Calculated properties

r2SCAN+rVV10 with HSE06 band edges predicts that MgCl2/WSTe bilayer has a conduction-band offset (MgCl2 minus WSTe) of 1.12 eV.
Meep, on r2SCAN with the gap of HSE06 predicts that Sc2MgIr2Sb2 [P-4m2] (gap: HSE06) has a mask's best-focus shift between two pitches of 6.8 nm and a contrast of the reticle's dense line/space pattern of 92.8 %.
TM gives Ti2TaW3 [Cmmm, no. 65] a ΔEf of 0.04 eV per atom.
r2SCAN+rVV10 and r2SCAN gives Ca(H2PO2)2 [C2/c] a frequency of the most intense IR-active phonon of 1181 cm⁻¹, an integrated intensity of the strongest infrared absorption band of 1308 km/mol, a combined IR intensity of all vibrational modes of 4372 km/mol and a highest polar LO phonon frequency of 2424 cm⁻¹.
DFT (r2SCAN) gives CrCoRh [Cmcm] a plasma frequency of 2.41 eV, a square root of the mean-square Fermi velocity of 1.81 ×10⁵ m/s, a product of electrical resistivity ρ and carrier mean free path λ of 17.0 ×10⁻¹⁶ Ω m², a minimum unscreened plasma frequency of 2.12 eV, a largest intraband plasma frequency of 2.72 eV and a ρ × λ (best axis) of 13.3 ×10⁻¹⁶ Ω m².
r2SCAN+rVV10 gives tungstenite (tungsten disulfide) [P63/mmc, no. 194] (uniaxial [11-20] strain of +1.5%) a strain energy of 2.909 meV/atom and a σ (uniaxial, tension positive) of 3.430 GPa.
HISS predicts that the (11-20) surface plane of Co2BiO6 [P-31m, no. 162] (slab thickness = 4.9 Å) has a net magnetic moment μ of 0.33 μ_B/atom.
DFT (r2SCAN) predicts that the (010) surface plane of NpPt [Cmcm, no. 63] (slab thickness = 15.4 Å) (remark: doubtful: it includes the strain energy of another functional's geometry) has a surface energy σ of 1.05 J/m2.
DFT (r2SCAN) predicts that SrZnF4 [I41/a, no. 88] has an effective mass of electrons in the (001) plane of 0.57 m0 and an electron mass parallel to the c-axis of 0.58 m0.
DFT (r2SCAN) predicts that TaMn3Pt12 [P4/mmm, no. 123] (remark: the magnetic order is undecided) has a highest magnetic moment on any atom of 4.13 μB, a magnetisation μ0M of 0.68 T, an abs(P(EF)) of 16 % and an E(lowest non-FM order) − E(FM) of 1 meV per magnetic atom.
r2SCAN+rVV10 gives KGe2N3 [Cmc21, no. 36] a K0 of 161 GPa.
DFT (r2SCAN) gives Li7Cu6O12 [P-1, no. 2] a 3d orbital population per Cu atom (occupied states) of 9.0, an EF-referenced center of mass of the occupied Cu 3d partial DOS of -3.81 eV, a 2p orbital population per O atom (occupied states) of 5.1 and an EF-referenced center of mass of the occupied O 2p partial DOS of -3.80 eV.
DFT (r2SCAN) gives BaNiZn11 [C2/m, no. 12] a density of states at the Fermi energy of 0.44 per eV per atom.
DFT (r2SCAN) gives Eu2CuO4 [I4/mmm, no. 139] an n-type DOS effective mass of 2.7 m0, an effective conduction band density of states (300 K) of 1.1e+20 cm^-3, a separation between the lowest conduction band and the next one of the same spin of 0.22 eV, a hole eff. mass of 2.8 m0, a hole DOS mass mdh of 5.1 m0 and a valence band effective density of states Nv at 300 K of 2.9e+20 cm^-3.
DFT (r2SCAN) predicts that K6TeO6 [R-3, no. 148] has an n-type DOS effective mass of 0.48 m0, an effective conduction band density of states (300 K) of 8.5e+18 cm^-3, an energy distance from the lowest conduction band to the next of 2.13 eV, a hole eff. mass of 14 m0, a hole DOS mass mdh of 19 m0 and a valence band effective density of states Nv at 300 K of 2e+21 cm^-3.
hybrid DFT (HSE06) gives Cr3Si-type Ti3Pt (-1% (111) biaxial strain) (remark: without LO-TO splitting) a highest phonon wavenumber at q = 0 (without LO–TO splitting) of 311 cm⁻¹.